{"compound": "CdCl2-type NiI2", "method": "PBEsol+U", "remark": "on the crystal relaxed again in that", "high-frequency dielectric constant ε∞": 5.77}
{"compound": "TaO(PO4)", "space_group": "Cc", "method": "r2SCAN", "high-frequency dielectric constant ε∞": 3.68, "frequency of the lowest Γ-point optical mode [cm-1]": 50, "maximum phonon frequency ω_max at Γ (with NAC) [cm-1]": 1241, "average frequency ω_avg of the polar lattice vibrations [cm-1]": 59}